Calculated properties

R-3m Ba3Nb2O8 (01-12) with a Pm-3m BaMoO3 (100) overlayer was studied in r2SCAN+rVV10 (remark: this method failed a lab check: work of separation), where its work of separation equals 1.26 J/m². P42/mnm TiO2 (101) with a Pbcn Mo2C (010) overlayer was studied in r2SCAN+rVV10 (remark: this method failed a lab check: work of separation), where its work of separation equals 2.80 J/m². Pm-3m LuMg(110) on Fm-3m PbSe(110) was studied in r2SCAN+rVV10 (remark: this method failed a lab check: work of separation), where its work of separation equals 1.87 J/m². P42/mnm RuO2 (110) with a Pm-3m RuAl (110) overlayer was studied in r2SCAN+rVV10, where its work of separation equals 3.09 J/m², its shortest distance across equals 1.76 Å and its contact potential equals -0.636 eV.